DFT results

trigonal Ca10(PO4)6S (space group P-3, no. 147), temp. 300 K by r2SCAN meta-GGA => frequency below which heat is carried in 100 nm grains (50%) 90 cm-1, frequency below which heat is carried in 100 nm grains (90%) 244 cm-1
monoclinic Mg(ClO4)2·4H2O (space group C2/m, no. 12) by r2SCAN+rVV10 => electrons per atom (filled shells, H 1s) 0.3, band centre from the valence band top (filled shells, H 1s) -6.61 eV, electrons per atom (filled shells, Cl 3p) 1.4, band centre from the valence band top (filled shells, Cl 3p) -7.24 eV, electrons per atom (filled shells, O 2p) 4.9, band centre from the valence band top (filled shells, O 2p) -2.89 eV
hexagonal holmium hydroxide(10-11), terminated by half a layer of H, with O, half a layer of H and O beneath, from the bulk band edges by r2SCAN meta-GGA (remark: 4f levels left out) => surface electron affinity 0.91 eV
tetragonal Pb2ZrTiO6 (PZT 50/50) (space group I4mm, no. 107), vacancy-mediated Pb self-diffusion, ion charge: 2, path: the easiest by HSE06 on a learned potential's paths => migration barrier 2.51 eV
orthorhombic CaCo2O4 (space group Pnma, no. 62), native Co interstitial by r2SCAN with HSE06 band edges => unpaired electrons (charge +2) 3, unpaired electrons (charge +1) 4, unpaired electrons (charge 0) 5, unpaired electrons (charge -1) 4
monoclinic Ba8Ge2P (space group C2/m, no. 12) by r2SCAN meta-GGA => resistivity times mean free path along worst axis 155 ×10⁻¹⁶ Ω m², spin polarisation of current 14 %
tetragonal TiVMnFe (space group P4mm, no. 99) by r2SCAN meta-GGA => shear modulus 74.6 GPa, Young's modulus 175 GPa, Poisson ratio 0.17, density 6.53 g/cm³, hydrostatic bulk modulus 87.3 GPa, universal anisotropy index 0.07
zinc-blende ZnS (space group F-43m, no. 216), +3% strain along [110], no Poisson relaxation by r2SCAN meta-GGA => energy relative to the unstrained cell 6.921 meV/atom, uniaxial stress, positive in tension 3.876 GPa
AgGa2AsS2 (space group Pnnm) by TASK => calculated excess of the least direct gap over the band gap in TASK 0.00 eV
tetragonal YCuP2 (space group P4/nmm, no. 129) by r2SCAN meta-GGA => permittivity at 633 nm (ε1) 3.3, permittivity at 633 nm (ε2) 11
monoclinic Pd4Pt3Ag2 (space group C2/m, no. 12) by r2SCAN meta-GGA => electrons per atom (filled shells, Pd 4d) 9.3, band centre from the Fermi level (filled shells, Pd 4d) -2.54 eV, electrons per atom (filled shells, Pt 5d) 9.0, band centre from the Fermi level (filled shells, Pt 5d) -2.68 eV, electrons per atom (filled shells, Ag 4d) 9.8, band centre from the Fermi level (filled shells, Ag 4d) -4.34 eV
rhombohedral Cd3MgS2Se2 (space group R-3m, no. 166) by GGA-PBEsol => density 5.890 g/cm³, mean distance to the nearest neighbour 2.721 Å, lattice constant a 3.878 Å, lattice constant c 37.90 Å, mean distance from the Mg site to its 6 nearest neighbours 2.726 Å